Computed values

According to r2SCAN, SrCuSn4 (space group P21/m) has a shear elastic modulus of 19.3 GPa, an elastic modulus (E) of 51.1 GPa, a Poisson coefficient of 0.33, a crystallographic density D_x of 6.61 g/cc, a bulk modulus (K) of 48.8 GPa and an elastic anisotropy index Aᵁ of 0.79.
At the r²SCAN-L level, KBaBi (space group F-43m) shows a V/N of 48.4 Å^3/atom.
According to r2SCAN, ZrTaAl6 (space group P4/mmm) has an average partial charge on zirconium by Bader partitioning of 0.80 e, an average partial charge on tantalum by Bader partitioning of -0.98 e and an average partial charge on aluminum by Bader partitioning of 0.03 e.
According to r2SCAN, AgZn14Ga (space group Amm2) has an absorption cross section per particle volume (C_abs/V) for a small sphere immersed in water, 400 to 700 nm of 5.2 μm²/μm³ and an absorption cross section per particle volume (C_abs/V) for a small sphere immersed in water, 700 to 1350 nm of 2.9 μm²/μm³.
At the PBEsol level, VTiGe4 (space group C2/m) (remark: without LO-TO splitting) shows a highest-frequency Γ mode without LO–TO splitting of 263 cm^-1.
According to HSE06, Sr2Pt2GaGe (space group P4mm) has a ΔE_f of -0.76 eV per atom.
At the HSE06 with spin–orbit coupling level, holes in barium hexafluorotitanate (space group R-3m) shows a Seebeck coefficient at room temperature and a carrier concentration of 1e+18 cm⁻³ of 664 uV/K, a Seebeck coefficient at room temperature and a carrier concentration of 1e+19 cm⁻³ of 466 uV/K, a Seebeck coefficient at room temperature and a carrier concentration of 1e+20 cm⁻³ of 272 uV/K and a Seebeck coefficient at room temperature and a carrier concentration of 1e+21 cm⁻³ of 105 uV/K.
According to r2SCAN, ScHfZr2As4 (space group P2/m) has a ΔE_f of -1.32 eV per atom.
According to HSE06, an iridium monovacancy (V_Ir) in IrSbP (space group P21/c) (remark: further charges may be stable) has a (0/-) charge transition level above the VBM of 0.70 eV, a (0/-) charge transition level below the CBM of 0.76 eV, a (-/2-) charge transition level above the VBM of 0.86 eV and a (-/2-) charge transition level below the CBM of 0.60 eV.
At the r²SCAN+rVV10 level, CsCuS6 (space group P-1) shows a shear elastic modulus of 8.9 GPa, an elastic modulus (E) of 23.2 GPa, a Poisson coefficient of 0.30, a crystallographic density D_x of 3.26 g/cc, a bulk modulus (K) of 18.6 GPa and an elastic anisotropy index Aᵁ of 0.43.
At the r²SCAN with HSE06 band edges level, F on O's site in rock-salt CaO (space group Fm-3m) (in the growth that favours it most) (remark: further charges may be stable) shows a defect formation enthalpy with the Fermi energy at midgap of -1.13 eV.
According to r²SCAN+rVV10, the random-alloy phase of Hg0.25Mn0.75Se (space group F-43m) has a mean nearest-neighbor Hg–Se bond distance of 2.66 Å and a mean nearest-neighbor Mn–Se bond distance of 2.52 Å.
According to r2SCAN, Co2MnAl (space group Fm-3m) has a lowest antisite pair formation energy of 0.04 eV.
According to r2SCAN, ScFeZn11 (space group C2/m) has an incompressibility of 99 GPa.
At the r2SCAN level, BaZnHgGa2 (space group Imm2) shows a crystallographic density D_x of 7.641 g/cc, a mean nearest-neighbour distance of 2.829 Å, a length of lattice vector a of 4.577 Å, a b of 4.652 Å, a c-axis length of 11.08 Å and a mean Hg-site bond distance (CN = 4) of 2.736 Å.
At the r2SCAN level, PrPd2Al (space group Pnma) shows a second-order elastic constant C11 of 122 GPa, a second-order elastic constant C12 of 97.8 GPa, a second-order elastic constant C13 of 80.5 GPa, a second-order elastic constant C22 of 173 GPa, a second-order elastic constant C23 of 78.2 GPa and a second-order elastic constant C33 of 122 GPa.
According to PBEsol with spin–orbit coupling, PtCu3 (space group Pm-3m) has a TCR at room temperature of 0.36 % per K, a ρ(77 K) of 0.70 uOhm cm, a 8 nm wire resistivity at room temperature along the best of three axes of 14 uOhm cm, a current-weighted average electron MFP ⟨ℓ⟩ at room temperature of 24 nm, a τ_Drude (300 K) of 29 fs and an electron thermal conductivity k_e at room temperature (WF law) of 170 W/(m K).
At the r²SCAN+rVV10 level, PdS2O5 (space group Cmcm) shows a minimum S–O interatomic distance of 1.51 Å and a minimum Pd–O interatomic distance of 2.02 Å.
At the r2SCAN level, Li2YSbO (space group P4/mmm) shows a minimum Li–O interatomic distance of 2.17 Å, a minimum Y–O interatomic distance of 2.27 Å and a minimum Y–Sb interatomic distance of 3.07 Å.
At the r2SCAN level, FeIr3Ni2 (space group Cmmm) (in the FeCo3Ni2 lattice) shows a mean nearest-neighbour distance of 2.450 Å and a mean Ir-site bond distance (CN = 12) of 2.488 Å.
According to r²SCAN+U ΔSCF, scaled to measurement, BaSrHfSnO6 (space group F-43m) has an estimated energy of the first Ce³⁺ 4f–5d absorption band of 4.24 eV.
According to r2SCAN, Li2BaNb2O7 (space group C2/m) has a V/N of 12.0 Å^3/atom.
At the r²SCAN+U level, YCrSeO6 (space group P-31c) shows a bulk/shear modulus ratio of 2.03, a compressional wave velocity of 7.46 km s⁻¹, a transverse acoustic velocity of 4.07 km s⁻¹, a v_m of 4.54 km s⁻¹, a θ_Debye of 599 K and a minimal lattice thermal conductivity (k_min) of 1.7 W/(m K).
At the r2SCAN level, CsRbTe (space group P4/nmm) (+3% (001) biaxial strain) shows an energy relative to the unstrained structure of 5.928 meV per atom and a mean in-plane stress σ_∥ (positive = tensile) of 0.560 GPa.